First-principles data

Formula	Space group	System	Functional	Remark	Result
Mg3TeO6	R3	interstitial Mg	r2SCAN with HSE06 band edges	further charges may be stable	full width at half maximum of the emission band at 300 K for hole capture at charge 0 0.71 eV
GeSiS4	I-4	S on Si's site	r2SCAN with HSE06 band edges	-	full width at half maximum of the emission band at 300 K for electron capture at charge +1 0.43 eV
orthorhombic MgGeN2	Pna21	Li on Mg's site	r2SCAN with HSE06 band edges	further charges may be stable	full width at half maximum of the emission band at 300 K for electron capture at charge 0 0.55 eV
MgS2O7	P-1	N on O's site, site 2i at 0.22 0.52 0.86	r2SCAN with HSE06 band edges	-	full width at half maximum of the emission band at 300 K for electron capture at charge 0 0.89 eV
CdBeS2	I-42d	Cd vacancy	r2SCAN with HSE06 band edges	further charges may be stable	full width at half maximum of the emission band at 300 K for electron capture at charge -1 0.42 eV
Ba2AlSbSe5	Cmc21	Se vacancy, site 4a at 0 0.29 0.01	r2SCAN+rVV10 with HSE06 band edges	further charges may be stable	full width at half maximum of the emission band at 300 K for electron capture at charge +1 0.41 eV
InGeO3	P-31m	V_{O}	r2SCAN with HSE06 band edges	-	full width at half maximum of the emission band at 300 K for electron capture at charge +1 0.54 eV
ordered Hf0.75Zr0.25S2	R-3m	Nb_{Zr}	r2SCAN+rVV10 with HSE06 band edges	further charges may be stable	full width at half maximum of the emission band at 300 K for hole capture at charge 0 0.30 eV
magnesium cyanamide (MgCN2)	P6_3/mmc	V_{N}	r2SCAN with HSE06 band edges	-	full width at half maximum of the emission band at 300 K for hole capture at charge 0 0.91 eV
magnesium orthosilicate (Mg2SiO4)	Cmc2_1	Si_{Mg}, site 4a at 0 0.36 0.17	r2SCAN with HSE06 band edges	further charges may be stable	full width at half maximum of the emission band at 300 K for hole capture at charge 0 0.95 eV
monoclinic zirconium oxide	-	Ag_{Zr}	hybrid DFT (HSE06)	-	full width at half maximum of the emission band at 300 K for hole capture at charge -3 0.66 eV
tetragonal lead titanium oxide	-	F_{O}, site 1b at 0.5 0.5 0.84	r2SCAN with HSE06 band edges	further charges may be stable	full width at half maximum of the emission band at 300 K for hole capture at charge 0 0.62 eV
strontium scandium sulfide SrSc2S4	Pnma	Mn_{Sc}, site 4c at 0.08 0.25 0.9	r2SCAN with HSE06 band edges	-	full width at half maximum of the emission band at 300 K for electron capture at charge 0 0.43 eV
La2Ag2O2TeSe	P4mm	V_{Se}	r2SCAN with HSE06 band edges	-	full width at half maximum of the emission band at 300 K for electron capture at charge +1 0.34 eV
ordered RbSbSe1.5S0.5	P1	V_{Se}, site 1a at 0.93 0.46 0.93	r2SCAN+rVV10 with HSE06 band edges	further charges may be stable	full width at half maximum of the emission band at 300 K for electron capture at charge +1 0.45 eV
Pb(OH)I	Pnma	N on O's site	r2SCAN with HSE06 band edges	-	full width at half maximum of the emission band at 300 K for electron capture at charge 0 0.45 eV